DFT (r2SCAN) gives RhMg$_{2}$Sc [I4/mmm] a B$_{0}$ of 68 GPa. PBEsol+U predicts that V$_{2}$ZnMgO$_{6}$ [Amm2] (magnetic ordering: UUD) has a magnetic moment of 0.07 Bohr magnetons per atom. SG4 predicts that the neutral Se vacancy in LaCaSe$_{2}$ [I4$_{1}$/amd] (32-site supercell, all Δμ = 0 relative to the elemental phases) (remark: doubtful: it includes the strain energy of another functional's geometry) has an energy of formation of 4.56 eV. DFT-PBEsol predicts that TaNb3CN [Cm] (on the lattice of TaMo3CN) has a calculated energy band gap of 0.00 eV. r²SCAN+U gives SrV$_{2}$(PO$_{4}$)$_{2}$·2H$_{2}$O [C2/m] an energy above the convex hull of 25 meV per atom and a ρ of 3.66 g/cm³. DFT (r2SCAN) gives thenardite-type silver sulfate an EFG V$_{zz}$ (O) of 13.8 ×10²¹ V/m², an EFG asymmetry parameter η at the O site of 0.22, an abs(C$_{Q}$) for O of 8.53 MHz and a highest zero-field quadrupole resonance frequency of the O nuclei of 2.53 MHz. DFT (r2SCAN) predicts that Ba2PdCuP2 [P-6m2] has a Drude plasma frequency of 3.3 eV, a square root of the mean-square Fermi velocity of 0.66 ×10⁶ m/s, a total DOS at the Fermi level (both spins) of 0.22 per eV per atom, an Eliashberg coupling constant λ of 0.30, a transport e-ph coupling strength (λ$_{tr}$) of 0.31 and a phonon energy ħω where cumulative λ$_{tr}$(ω) reaches λ$_{tr}$/2 of 12 meV. r²SCAN+rVV10 predicts that Bi$_{3}$Y$_{8}$Te$_{4}$Se [R$\bar{3}$m] has a calculated energy band gap of 0.00 eV.